Computed values

Within rev-vdW-DF2, Sn3GeO4 (Cm) is found to have a conventional cell volume (16 atoms) of 274.8 Å³.
AlNbO5Sr (C2/c) was studied in DFT (r2SCAN), where its conventional cell volume (64 atoms) equals 849.9 Å³ and its volume per atom equals 13.28 Å³.
Cr2Ta2C3 (C2/m) was studied in DFT (PBEsol), where its conventional cell volume equals 149.1 Å³ and its number of formula units Z equals 2.
BaLu2Ag3 (P4/mmm) was studied in mBEEF, where its conventional cell volume (Z = 1) equals 151.1 Å³.
Within PET-OMat-S (machine-learned potential), NiAs-type AsTi (P6_3/mmc) is found to have a conventional cell volume of 71.03 Å³ and a number of atoms in the cell of 4.
B2Co2La (I4/mmm) was studied in DFT (r2SCAN), where its conventional cell volume (Z = 2) equals 131.7 Å³ and its volume per atom equals 13.17 Å³.
gamma-TiCu (P4/nmm) was studied in SevenNet-l3i5 (machine-learned potential), where its conventional cell volume (Z = 2) equals 57.53 Å³.
SnClF (Pna21) was studied in r²SCAN+rVV10, where its conventional cell volume (Z = 4) equals 252.7 Å³.
Within BEEF-vdW, Al5GaSi6P6 (Cm) is found to have a conventional cell volume of 747.8 Å³ and a number of atoms in the cell of 36.
Within DFT (r2SCAN), AsCuTe (Pbcn) is found to have a conventional cell volume (Z = 8) of 593.0 Å³.
Within hybrid DFT (HSE06), MoSi2Ti3 (Fmm2) is found to have a conventional cell volume of 357.1 Å³ and a number of atoms in the cell of 24.
Within DFT (PBEsol), Mn2Zn3Zr (P4/mmm) is found to have a conventional cell volume (6 atoms) of 87.97 Å³.
AlMo (Cmcm) was studied in DFT (PBEsol), where its conventional cell volume equals 119.5 Å³ and its number of atoms in the cell equals 8.
Within DFT (r2SCAN), face-centered tetragonal In is found to have a conventional cell volume (2 atoms) of 52.54 Å³.
Within r²SCAN+rVV10, TiMnIr4Al2 (P4/mmm) is found to have a conventional cell volume of 111.0 Å³, a number of formula units Z of 1 and a volume per atom of 13.87 Å³.
Within DFT (PBEsol), Zn2TiPbO6 (R3) is found to have a conventional cell volume (hexagonal axes) of 335.6 Å³ and a number of atoms in the cell of 30.
GeLiS2 (P-1) was studied in DFT (r2SCAN), where its conventional cell volume (Z = 6) equals 507.8 Å³ and its volume per atom equals 21.16 Å³.
tetragonal rutile O2V was studied in CHGNet 0.3.0 (machine-learned potential) (remark: doubtful: it relaxed to a cell whose proportions differ from the given one's by over 8%), where its conventional cell volume (6 atoms) equals 61.83 Å³ and its volume per atom equals 10.31 Å³.
Within DFT (LDA), AuCaSi (P-6m2) (remark: doubtful: it relaxed to a cell whose proportions differ from the given one's by over 8%) is found to have a conventional cell volume of 59.20 Å³ and a number of formula units Z of 1.
Within DFT (PBEsol), BaClSe2Y (P4/mmm) is found to have a conventional cell volume (5 atoms) of 152.3 Å³.
γ-Fe2O6W was studied in r²SCAN+U, where its conventional cell volume equals 388.8 Å³ and its number of atoms in the cell equals 36.
Within r²SCAN+U, F6TiY (P-1) is found to have a conventional cell volume of 138.2 Å³ and a number of formula units Z of 1.
Within PET-OMat-S (machine-learned potential), KNa3O2 (P-4m2) is found to have a conventional cell volume of 100.2 Å³ and a number of formula units Z of 1.
CuO6Pb2Tl2 (I4/mmm) was studied in DFT (r2SCAN), where its conventional cell volume (22 atoms) equals 328.4 Å³.